First-principles data

crystal	symmetry	case	theory	remark	result
LaCuSi	P63/mmc	-3% [11-20] uniaxial strain	DFT-PBEsol	-	lowest optical phonon at the zone centre (negative if imaginary) 77.65 cm⁻¹
Ge2STe	Cm	-0.5% biaxial strain in the (001) plane	DFT-PBEsol	-	lowest optical phonon at the zone centre (negative if imaginary) 62.02 cm⁻¹; mean lattice thermal conductivity at 300 K 1.595 W/(m K); mean lattice thermal conductivity at 300 K with a single isotope of each element 1.607 W/(m K)
SrNiBr6	R-3m	-	PET-MAD-S 1.6 (machine-learned potential)	-	lowest optical phonon at the zone centre (negative if imaginary) -30.39 cm⁻¹
HfTaZn2	P4/mmm	-	PET-OMat-S (machine-learned potential)	-	lowest optical phonon at the zone centre (negative if imaginary) 98.56 cm⁻¹
Ge6SSeTe4	P3m1	-	r²SCAN+rVV10	-	lowest optical phonon at the zone centre (negative if imaginary) 31.98 cm⁻¹
Cu2Ga2Te3S	C2	-	DFT-PBEsol	-	lowest optical phonon at the zone centre (negative if imaginary) 59.65 cm⁻¹
TiCu2Al	Fm-3m	-0.8% (001) biaxial strain	DFT-PBEsol	-	lowest optical phonon at the zone centre (negative if imaginary) 143.9 cm⁻¹
NiZn2	P-3m1	-	DFT-r2SCAN	-	lowest optical phonon at the zone centre (negative if imaginary) 94.95 cm⁻¹
Co2GaBiO6	R3	-	DFT-r2SCAN	not the ground state	lowest optical phonon at the zone centre (negative if imaginary) 130.3 cm⁻¹
PbB2O4	Cccm	-	DFT-PBEsol	-	lowest optical phonon at the zone centre (negative if imaginary) -33.86 cm⁻¹; onset of strong absorption (10 per μm) 3.289 eV; reflectance at 589 nm 13.44 %; refractive index at 589 nm 2.158; extinction coefficient at 589 nm 0.000; refractive index at 193 nm 2.146
ordered Si0.5Ge0.125Sn0.375	P2	+2.4% axial strain along [001] at fixed cross-section	DFT-PBEsol	-	lowest optical phonon at the zone centre (negative if imaginary) 51.95 cm⁻¹
CsAuF6	R-3m	-	PET-MAD-S 1.6 (machine-learned potential)	-	lowest optical phonon at the zone centre (negative if imaginary) -56.72 cm⁻¹